{"formula": "scheelite-type RbTcO4", "sg": "I4_1/a, tetragonal", "xc": "PBE", "crystallographic density D_x [g/cm³]": 3.39, "signed distance to the hull of all other phases (positive above) [meV atom⁻¹]": -264, "E_coh [eV/atom]": 5.13}
{"formula": "VCo5PdPt", "sg": "Amm2, orthorhombic", "case": "double counting: fixed, kelvin: 600", "xc": "PBEsol+DMFT at 600 K with a fixed double counting", "proportion of states on the magnetic ions at the poorer edge of the DMFT band gap, defined as 0 if the gap is absent or set by a broad band [%]": 0.0}
{"formula": "TlPdSb2O8", "sg": "Immm, orthorhombic", "xc": "HSE06", "largest atom-resolved magnetic moment [Bohr magnetons]": 0.59, "saturation magnetisation μ_0M_s [T]": 0.00, "min(E_non-FM) − E_FM [meV per magnetic atom]": -38}
{"formula": "Eu2TeF2", "sg": "I4/mmm", "xc": "r2SCAN", "volume per atom [Å3/atom]": 22.1}